Calculated properties

With r2SCAN with spin–orbit coupling, we obtain for holes in BaHfOS$_2$ (P4/mmm, no. 123) a thermoelectric power at 300 K and a carrier density of 1e+18 cm⁻³ of 625 uV/K, a thermoelectric power at 300 K and a carrier density of 1e+19 cm⁻³ of 430 uV/K, a thermoelectric power at 300 K and a carrier density of 1e+20 cm⁻³ of 252 uV/K and a thermoelectric power at 300 K and a carrier density of 1e+21 cm⁻³ of 104 uV/K. With a dielectric-dependent hybrid with spin–orbit coupling, we obtain for β-(In0.125Ga0.875)2O3/β-(Al0.75In0.25)2O3, strained to β-(In0.125Ga0.875)2O3 ($\bar{2}$01) a conduction band offset ΔE$_c$ (positive if lower in β-(In0.125Ga0.875)2O3) of 1.04 eV, a theoretical E$_g$(β-(In0.125Ga0.875)2O3) of 4.76 eV and a theoretical E$_g$(β-(Al0.75In0.25)2O3) of 6.06 eV. Calculations on F$_6$HfV (C2/m, no. 12) with r2SCAN+U yield a main component V$_{zz}$ of the EFG tensor at Hf of -0.22 ×10²¹ V/m², a η of the EFG at Hf of 0.57, an absolute value of the nuclear quadrupole coupling constant of hafnium of 17.8 MHz, a highest nuclear quadrupole resonance frequency of hafnium of 3.69 MHz, a main component V$_{zz}$ of the EFG tensor at V of 0.015 ×10²¹ V/m² and a η of the EFG at V of 0.24. With r2SCAN, we obtain for AsPdPt$_3$ (Cmcm, no. 63) a Re ε$_r$ at 633 nm wavelength of -5.2 and an imaginary part of the dielectric function at 633 nm of 18. With r2SCAN, we obtain for Ge$_2$Sc$_5$ (C2/c, no. 15) a logarithmic volume derivative of the magnetic moment of 1.56 and a bulk modulus of elasticity of 73.5 GPa. Calculations on P4/mmm FeNi(101) on P63/mmc Re(0001) with r2SCAN+rVV10 yield a W$_{sep}$ of 4.90 J m-2, a shortest nearest-neighbour distance across the interface of 2.37 Å and a work function of FeNi minus that of Re of 0.0316 eV. With r2SCAN+U, we obtain for KMnNpO$_6$ (P312, no. 149) a main component V$_{zz}$ of the EFG tensor at K of -2.19 ×10²¹ V/m², a η of the EFG at K of 0.00, an absolute value of the nuclear quadrupole coupling constant of potassium of 3.19 MHz, a highest nuclear quadrupole resonance frequency of potassium of 1.60 MHz, a main component V$_{zz}$ of the EFG tensor at Mn of -0.32 ×10²¹ V/m² and a η of the EFG at Mn of 0.00. Calculations on F$_4$FeSn (P2$_1$/c, no. 14) with r2SCAN+U yield a m$_e$* (DOS) of 0.63 mₑ, an effective density of states in the conduction band at 300 K of 1.3e+19 per cm³, an energy offset of the next same-spin conduction band of 0.99 eV, a hole eff. mass of 5.7 mₑ, a hole density-of-states effective mass of 5.0 mₑ and an effective density of states in the valence band at 300 K of 2.8e+20 per cm³. Calculations on Mo$_2$N$_6$Sr$_3$ (Imm2, no. 44) with r2SCAN yield a Raman shift of the strongest line of 908 1/cm, an area percentage of the strongest Raman peak of 23, a Raman efficiency (strongest line) of 1500 ×10⁻⁹ per cm per sr, a spectrally integrated Raman efficiency (all bands) of 6400 ×10⁻⁹ per cm per sr and an average electronic dielectric constant of 6.39. Calculations on Sr3PtGa3Ge2 (P-62m) with r2SCAN yield an imaginary part of the interband dielectric function at 0.5 eV of 30, an imaginary part of the interband dielectric function at 0.75 eV of 19, an imaginary part of the interband dielectric function at 1 eV of 16, an imaginary part of the interband dielectric function at 1.25 eV of 23, an imaginary part of the interband dielectric function at 1.5 eV of 36 and an imaginary part of the interband dielectric function at 2 eV of 25. With r2SCAN+rVV10, we obtain for WSeS (P-3m1) a S$_{11}$ + S$_{12}$ at 0 K of 3.68 1/TPa, a compliance coefficient S13 (0 K) of -0.79 1/TPa and a compliance coefficient S33 (0 K) of 21.4 1/TPa. Calculations on Fe$_5$Ga$_2$Ni (I4/mmm, no. 139) with r2SCAN yield a lowest zone-center optical phonon frequency (negative if imaginary) of 94.81 1/cm. Calculations on Cd$_2$InLiSb$_4$ (Pc, no. 7) with r2SCAN yield a mean atomic volume of 29.1 Å^3/atom. Calculations on ordered FrBr$_{0.75}$Cl$_{0.25}$ (Pm$\bar{3}$m, no. 221) with r2SCAN+rVV10 yield an average on-site force constant of Fr of 26 N/m, an average on-site force constant of Br of 26 N/m and an average on-site force constant of Cl of 17 N/m. Calculations on As$_4$Ca$_2$NiPt$_3$ (P$\bar{4}$m2, no. 115) with r2SCAN yield an imaginary part of the interband dielectric function at 3 eV of 8.8 and an imaginary part of the interband dielectric function at 5 eV of 7.1. Calculations on ordered CdS$_{0.75}$Se$_{0.25}$ (C2/m, no. 12) with HSE06 yield a theoretical widest band gap in the vicinity of the Fermi level of 0.780 eV and a theoretical energy gap between occupied and unoccupied states of 0.780 eV.